{"compound": "TiPtAl2", "space_group": "Fm-3m", "method": "HISS", "net moment [μB per atom]": 0.6}
{"compound": "Hg2In30O48", "space_group": "P1, triclinic", "method": "r²SCAN", "density [g/cm³]": 7.23, "energy above competing phases [meV/atom]": 45, "cohesive energy [eV/atom]": 4.33}
{"compound": "SSe3Si2", "space_group": "Cm, monoclinic", "system": "N substituting for Se (N_Se), 2a site, fractional coordinates 0.37, 0, 0.09, growth limit where the defect forms most readily", "method": "r²SCAN+rVV10 with HSE06 band edges", "remark": "further charges may be stable", "formation energy with Fermi level in mid gap [eV]": 2.27}
{"compound": "C3H3N3S3", "space_group": "P-1, triclinic", "method": "r²SCAN+rVV10", "mean Bader basin volume (C) [Å³]": 7.6, "mean Bader basin volume (H) [Å³]": 2.9, "mean Bader basin volume (N) [Å³]": 12.9, "mean Bader basin volume (S) [Å³]": 29.6}
{"compound": "CuFeNi6", "space_group": "P-6m2, hexagonal", "method": "r²SCAN", "net moment [μB per atom]": 0.9}
{"compound": "BaMg2Sb2", "space_group": "I4/mmm, tetragonal", "method": "r²SCAN+rVV10", "highest phonon frequency [cm-1]": 309, "highest longitudinal phonon frequency at gamma [cm-1]": 276, "mean phonon frequency [cm-1]": 141, "Debye temperature of the mean phonon frequency [K]": 270, "widest phonon gap [cm-1]": 49, "zero point energy [meV/atom]": 26.1}
{"compound": "CuGa4Rh3Sr2", "space_group": "P-4m2, tetragonal", "method": "r²SCAN", "absorption of a small sphere in water (400 to 700 nm) [μm²/μm³]": 23, "absorption of a small sphere in water (700 to 1350 nm) [μm²/μm³]": 4.9}
{"compound": "Al2C4Mo3V3", "space_group": "P-3m1, trigonal", "method": "r²SCAN", "density [g/cm³]": 6.437, "mean distance to the nearest neighbour [Å]": 2.177, "lattice constant a [Å]": 2.975, "lattice constant c [Å]": 18.27, "mean distance from the V site to its first shell of neighbours [Å]": 2.057}
{"compound": "RbNF6", "space_group": "R-3", "method": "HSE06", "theoretical least direct gap [eV]": 4.66, "theoretical band gap with spin-orbit coupling [eV]": 4.62}
{"compound": "C13H12ClCuN9S", "space_group": "Cmc21", "method": "r²SCAN+rVV10 shifted to the HSE06 gap", "onset of direct absorption at 1 per μm [eV]": 3.36, "theoretical onset above band gap [eV]": 0.26, "onset of direct absorption at 10 per μm [eV]": 4.95, "direct absorption at 589 nm [per μm]": 0.00, "efficiency of an ideal solar cell 0.5 μm thick by direct absorption [%]": 1.2}
{"compound": "Al4Au3Eu2Si2", "space_group": "Cmmm, orthorhombic", "method": "r²SCAN", "sizes of spin moments (with spin-orbit coupling, Eu) [μB]": 6.72}
{"compound": "Ba3Fe2WO9", "space_group": "P63mc", "method": "r²SCAN+U", "mean on site force constant (Ba) [N/m]": 101, "mean on site force constant (Fe) [N/m]": 244, "mean on site force constant (W) [N/m]": 602, "mean on site force constant (O) [N/m]": 179}
{"compound": "AgAlO8Si3", "space_group": "P-1, triclinic", "method": "r²SCAN", "volume [Å³ per atom]": 13}
{"compound": "Ta3TiC4", "space_group": "Pmmm", "method": "WC", "volume [Å³ per atom]": 11}
{"compound": "Ni2GaAl", "space_group": "Fm-3m", "method": "GGA-PBEsol", "density of states within about 0.2 eV of the Fermi level [states/eV per atom]": 0.419, "mean Fermi velocity [10⁵ m/s]": 7.224, "shear modulus (Hill average) [GPa]": 62.30, "Young's modulus (Hill average) [GPa]": 167.2, "elastic constant C11 [GPa]": 208.3, "elastic constant C12 [GPa]": 160.7}
{"compound": "C16H8F6", "space_group": "C2/c, monoclinic", "method": "r²SCAN+rVV10 shifted to the HSE06 gap", "refractive index at long wavelengths": 1.78, "electronic permittivity": 3.17, "refractive index at 589 nm": 1.84, "birefringence at long wavelengths": 0.474, "birefringence at 589 nm": 0.542, "Abbe number": 17}